Simulation summary

GGA-PBEsol gives rhombohedral TlNiF6 [R-3] a formation energy from the elements of -1.7 eV atom⁻¹. r2SCAN meta-GGA gives rhombohedral Y2Ni5Zn12 [R-3m] a formation energy from the elements of -0.3 eV atom⁻¹. r²SCAN+U gives tetragonal Ca2NiO4 [I4/mmm] a formation energy from the elements of -2.2 eV atom⁻¹. r²SCAN+rVV10 predicts that monoclinic Ag5GeTe6 [C2/m] has a formation energy from the elements of 0.0 eV atom⁻¹.